- CeGdOs₂P₂O₂ in P4mm: r²SCAN total spin moment 6.31 μB per formula unit
- CuGePS in Pca21: r2SCANh net magnetic moment per f.u. 0.00 μB
- Mn₂CoNi₅ in Pmmm: GGA-PBE (remark: another spin order may be lower) net magnetic moment per f.u. 9.57 μB
- Nd₃Cu₃Sb₄ in R3̄m: r2SCAN+rVV10 (remark: 4f moments left out) total spin moment 0.00 μB per formula unit
- FeCo₃ in P4/mmm: r²SCAN magnetic moment per formula unit 8.46 μB
- Nb₄WCN₄ in Amm2: r²SCAN magnetic moment 0.00 μB/formula unit
- FeNi₂Te₄ in C2/m: MVS net magnetic moment per f.u. 1.84 μB
- NbCl in P6₃/m: r2SCAN+rVV10 total magnetic moment per formula unit 0.00 μB
- Zr₂Mn₃P₃ in Ama2: GGA-PBE total spin moment 0.00 μB per formula unit
- Ca₇NiIr₂O₁₂ in R32: r²SCAN total magnetic moment 0.00 μB per formula unit
- BaAg₂O₂ in I4₁/amd: r²SCAN magnetic moment 0.00 μB/formula unit
- La₅V₂O₁₂ in C2: r2SCAN+U (remark: the magnetic order is undecided) total magnetic moment per formula unit 1.00 μB
- SrBiFeSnO₆ in R3: optB88-vdW+U (remark: not the ground state) total magnetic moment 5.0 μB/formula unit
- NaPbNpBr₆ in P3̄1c: r2SCAN+rVV10 net moment per formula unit 4.00 μB
- La₁₀Co₂Si₅ in I422: r²SCAN total magnetic moment 1.00 μB/formula unit
- skippenite (Bi₂TeSe₂): r2SCAN+rVV10 net magnetic moment per f.u. 0.00 μB
- cubic Laves phase PuAl₂: r²SCAN magnetic moment per formula unit 5.77 μB
- MnFe₂Co in Immm: PW91 (remark: another spin order may be lower) magnetic moment 7.73 μB/formula unit
- Zr₂V₃Rh in R3̄m: r²SCAN magnetic moment per formula unit 0.00 μB
- CdZn14Al in P-6m2: r2SCAN+rVV10 net moment 0.00 μB/formula unit
- Rb3CoF6 in Fm-3m: r2SCAN+rVV10 total magnetic moment per formula unit 0.00 μB
- ScHf5N4 in C2/m: LDA magnetic moment 0.00 μB per formula unit
- KBiSc₂Se₆ in Cm: HSE06+D3 magnetic moment per formula unit 0.00 μB
- LiLa₂CuO₂Se₂ in P4/nmm: r²SCAN magnetic moment per formula unit 0.00 μB
- Na8Tl7Ni8SbF48 in P3: HSE (remark: the magnetic order is undecided) net moment per formula unit 0.00 μB
- Ti₅In₂Al in I4/mmm: r²SCAN (remark: the magnetic order is undecided) magnetic moment 0.00 μB/formula unit
- Dion–Jacobson RbLaTa₂O₇: r²SCAN net moment per formula unit 0.00 μB
- Ti₈N₉ in I4/mmm: r²SCAN total spin moment per formula unit 0.00 μB
- CsRb₄Br₅ in Cmcm: r2SCAN+rVV10 total magnetic moment 0.00 μB per formula unit
- Fe2Ge in P63/mmc: LDA (remark: another spin order may be lower) total spin moment per formula unit 3.12 μB
- FePd₃Ni₃Al in P4̄m2: SCAN (remark: another spin order may be lower) total spin moment per formula unit 5.90 μB
- C15 TiFe₂: r²SCAN total spin moment per formula unit 3.38 μB